At the PET-OMat-S (machine-learned potential) level, mercury lead sulfide (HgPbS₂) (#8) shows a formation energy per atom of -0.24 eV per atom.